DFT results

Calculations on rhombohedral ZnCsAs3O6 [R3] with MACE-MPA-0 (machine-learned potential) yield a unit cell volume (hexagonal axes) of 693.7 Å³, a number of atoms in the cell of 33 and a volume per atom of 21.02 Å³.